Within GGA-PBEsol, Mn2Ni10Al3Ga in Amm2 is found to have a cell volume of 361.4 Å³, a number of formula units Z of 2 and a volume per atom of 11.29 Å³.
Within GGA-PBE, tetragonal MnTiO<sub>4</sub> in I4<sub>1</sub>md is found to have a cell volume (Z = 4) of 241.0 Å³ and a volume per atom of 10.04 Å³.
Within r²SCAN+rVV10, triclinic C<sub>14</sub>H<sub>22</sub>N<sub>8</sub>O<sub>12</sub> in P-1 is found to have a cell volume of 476.0 Å³ and a number of formula units Z of 1.
tetragonal GeIn<sub>2</sub>S<sub>2</sub>Te<sub>2</sub> in I-4m2 was studied in GGA-PBEsol, where its cell volume (14 atoms) equals 347.4 Å³.
Within r²SCAN, monoclinic Cu<sub>5</sub>Ge in C2/m is found to have a cell volume of 144.3 Å³ and a number of formula units Z of 2.
Within PET-OMAD-S (machine-learned potential), tetragonal ZrOTe in P4/nmm is found to have a cell volume (Z = 2) of 114.8 Å³.
monoclinic HfTiS<sub>2</sub>Se<sub>2</sub> in Pm was studied in r²SCAN+D3(BJ), where its cell volume (12 atoms) equals 266.0 Å³.
Within LDA, tetragonal Mn<sub>2</sub>Au<sub>3</sub>Ni<sub>3</sub> in P-4m2 is found to have a cell volume (8 atoms) of 104.9 Å³.
monoclinic SrRu<sub>2</sub>Te<sub>5</sub> in P2<sub>1</sub>/c was studied in r²SCAN, where its cell volume equals 878.4 Å³ and its number of formula units Z equals 4.
tetragonal ZnCu<sub>2</sub>SnO<sub>4</sub> in P4mm was studied in rev-vdW-DF2, where its cell volume equals 111.4 Å³ and its number of atoms in the cell equals 8.
cubic Cr<sub>4</sub>SiSe<sub>8</sub> in F-43m was studied in r²SCAN, where its cell volume equals 1128 Å³ and its number of formula units Z equals 4.
Within r²SCAN, tetragonal W<sub>4</sub>Mo in I4/m is found to have a cell volume of 158.5 Å³ and a number of atoms in the cell of 10.
Within r²SCAN, orthorhombic Fe<sub>3</sub>Ni in Cmmm is found to have a cell volume (Z = 2) of 91.92 Å³.
tetragonal Au<sub>2</sub>InSn<sub>3</sub> in P-4m2 was studied in SOGGA, where its cell volume equals 143.9 Å³ and its number of atoms in the cell equals 6.
Within HSE, Pb3Hg2SSe4 in R3m is found to have a cell volume (hexagonal axes, 30 atoms) of 1033 Å³.
trigonal AlScO<sub>3</sub> in P3m1 was studied in PBE+D3(BJ), where its cell volume (5 atoms) equals 55.73 Å³ and its volume per atom equals 11.15 Å³.